{"compound": "intermetallic Co₂Rh₃Be₄", "space_group": "No. 139", "system": "double counting: fixed, bands: pbesol, kelvin: 600", "method": "PBEsol+DMFT at 600 K with a fixed double counting", "relative DMFT spectral weight of the magnetic ions at the poorer gap edge (taken as 0 for no gap or a gap set by a wide band) [%]": 0.00}
{"compound": "non-crystalline Ge–As–Te–Se (15 at.% Ge, 27 at.% As, 15 at.% Te and 43 at.% Se)", "method": "r2SCAN+rVV10", "remark": "a learned potential made the glass; its conductivities tend to be high", "300 K min. thermal conductivity (Cahill-Pohl) [W/m-K]": 0.26, "high-temperature limit of the Cahill-Pohl minimum thermal conductivity [W/m-K]": 0.27, "longitudinal acoustic (LA) sound velocity v_LA [km/s]": 2.24, "transverse speed of sound [km/s]": 1.22}
{"compound": "intermetallic VNiGa₂", "space_group": "No. 123", "method": "r2SCAN", "ratio of absorption cross-section to particle volume for a small sphere suspended in water at wavelengths of 400 to 700 nm [μm²/μm³]": 13, "ratio of absorption cross-section to particle volume for a small sphere suspended in water at wavelengths of 700 to 1350 nm [μm²/μm³]": 3.5}
{"compound": "C₂₈H₂₆Mn₂N₄O₁₀(110)", "space_group": "No. 2", "system": "H termination above MnCH", "method": "r2SCAN+rVV10", "H surface-atom displacement along the outward normal, referenced to the slab center [angstrom]": -0.46}
{"compound": "RbPaBr5", "space_group": "C2/c", "method": "r2SCAN+rVV10", "magnetic moment per atom [μ_B/atom]": 0.0}
{"compound": "BaZn2GaSn", "space_group": "I4mm", "method": "r2SCAN", "Fermi-level DOS including spin-orbit effects [per eV per atom]": 0.33}
{"compound": "TlScGeCl6", "space_group": "P312", "method": "r2SCAN+rVV10", "Tl 6s orbital occupancy per atom": 2.0, "thallium 6s band centre (filled states only, valence band top at zero) [eV]": -3.21, "Tl 6p orbital occupancy per atom": 0.7, "Sc 3d orbital occupancy per atom": 1.5, "Ge 4s orbital occupancy per atom": 2.0, "germanium 4s band centre (filled states only, valence band top at zero) [eV]": -5.50}
{"compound": "K3BP2", "space_group": "C2/c", "system": "holes", "method": "r2SCAN + SOC", "Seebeck coefficient S at T = 600 K and doping concentration 1e+18 cm⁻³ [μV K⁻¹]": 708, "Seebeck coefficient S at T = 600 K and doping concentration 1e+19 cm⁻³ [μV K⁻¹]": 510, "Seebeck coefficient S at T = 600 K and doping concentration 1e+20 cm⁻³ [μV K⁻¹]": 316, "Seebeck coefficient S at T = 600 K and doping concentration 1e+21 cm⁻³ [μV K⁻¹]": 140}
{"compound": "barium palladium arsenide (Ba₃Pd₂As₃)", "space_group": "No. 63", "method": "r2SCAN+rVV10", "bulk modulus K [GPa]": 55}
{"compound": "MgCN₂", "space_group": "No. 166", "system": "electrons", "method": "r2SCAN + SOC", "Seebeck coefficient S at T = 900 K and doping concentration 1e+18 cm⁻³ [μV K⁻¹]": -739, "Seebeck coefficient S at T = 900 K and doping concentration 1e+19 cm⁻³ [μV K⁻¹]": -541, "Seebeck coefficient S at T = 900 K and doping concentration 1e+20 cm⁻³ [μV K⁻¹]": -344, "Seebeck coefficient S at T = 900 K and doping concentration 1e+21 cm⁻³ [μV K⁻¹]": -160}
{"compound": "intermetallic PtAu₂Zn", "space_group": "No. 123", "method": "WC", "ΔH_f [eV per atom]": -0.3}
{"compound": "AgH4C2N3Te2", "space_group": "P21/c", "method": "revPBE0", "calculated VBM–CBM gap [eV]": 4.0}
{"compound": "yttrium selenide (Y₂Se₃)", "space_group": "No. 12", "system": "electrons", "method": "r2SCAN + SOC", "maximum S²σ/τ at room temperature [×10¹⁰ W/(m K² s)]": 11, "maximum S²σ/τ at 600 K [×10¹⁰ W/(m K² s)]": 28, "maximum S²σ/τ at 900 K [×10¹⁰ W/(m K² s)]": 45}
{"compound": "strontium copper plutonium oxide (SrCuPuO₅)", "space_group": "No. 15", "method": "r2SCAN", "on-site magnetic moment m_Cu [Bohr magnetons]": -0.32, "on-site magnetic moment m_Pu [Bohr magnetons]": 1.53}
{"compound": "sodium calcium lanthanum bromide (NaCaLaBr₆)", "space_group": "No. 143", "system": "(112̄0) in-plane biaxial strain of -1.5%", "method": "HSE06+BSE", "remark": "doubtful", "binding energy E_bind of the lowest momentum-direct exciton [eV]": 0.904, "lowest bright exciton energy [eV]": 4.168, "refractive index n at 589 nm with electron-hole interaction": 2.148}
{"compound": "cesium calcium tin selenide (Cs₄CaSn₃Se₉)", "space_group": "No. 146", "method": "r2SCAN+rVV10", "convex hull distance ΔE_hull [meV atom⁻¹]": 0.0, "cohesive energy (E_coh) [eV per atom]": 3.51, "crystallographic density D_x [g/cm3]": 4.73, "heat of formation with spin-orbit effects included [eV per atom]": -1.151}
{"compound": "scandium arsenide (ScAs)", "space_group": "No. 221", "system": "in the ScSb lattice", "method": "PBEsol", "electronic density of states near the Fermi level (within about 0.2 eV) [states/eV per atom]": 0.930}
{"compound": "Rb5TlI6", "space_group": "C2/m", "method": "r2SCAN+rVV10", "m*_h (6° off [101]) [mₑ]": 3.7, "m*_h (6° off [101̄]) [mₑ]": 7.1, "m*_h,b [mₑ]": 14}
{"compound": "intermetallic Ca₂RuGa₂", "space_group": "No. 71", "system": "99Ru Mössbauer spectrum", "method": "r2SCAN", "ruthenium isomer shift referenced to metallic ruthenium [mm/s]": -0.27, "ruthenium nuclear quadrupole coupling e²Qq [mm/s]": -0.24, "principal EFG component V_zz at the Ru site [×10²¹ V/m²]": -3.15, "Ru-site field-gradient asymmetry parameter": 0.54}
{"compound": "Na₂LiPSe₄", "space_group": "No. 82", "method": "r2SCAN", "remark": "without LO-TO splitting", "top zone-centre optical mode [cm⁻¹]": 423}
{"compound": "rubidium silver oxide (RbAgO)", "space_group": "No. 139", "system": "temp. 300 K", "method": "r2SCAN", "median mean free path of heat carriers [nm]": 21, "median group velocity v_g of the heat carriers [km/s]": 1.4, "median relaxation time τ of the heat carriers [ps]": 12}
{"compound": "VP₂O₇", "space_group": "No. 4", "method": "r2SCAN+U", "principal EFG component V_zz at the V site [×10²¹ V/m²]": 8.27, "V-site field-gradient asymmetry parameter": 0.19, "V quadrupolar coupling magnitude [MHz]": 10.4, "highest nuclear quadrupole resonance frequency of vanadium [MHz]": 2.22}
{"compound": "Y₂GeI₂", "space_group": "No. 166", "method": "HSE06", "calculated minimum direct energy gap [eV]": 1.02, "calculated E_g (with SOC) [eV]": 0.45, "calculated lowest direct energy gap with spin–orbit effects [eV]": 1.01}
{"compound": "Cu₂VTeS₃", "space_group": "No. 8", "method": "r2SCAN+D3(BJ)", "electronic density of states near the Fermi level (within about 0.2 eV) [states/eV per atom]": 0.550}